First-principles data

Within r²SCAN+rVV10 shifted to the HSE06 gap, Ba5As2OS (Cmc21) is found to have a calculated excess of the optical onset over the energy gap of 0.04 eV, a photon energy at which the direct absorption coefficient reaches 10 μm⁻¹ of 2.36 eV, a direct absorption coefficient at 589 nm of 4.8 per μm and an ideal solar conversion efficiency of a 0.5 micron thick PV cell without phonon-assisted absorption of 30.4 %.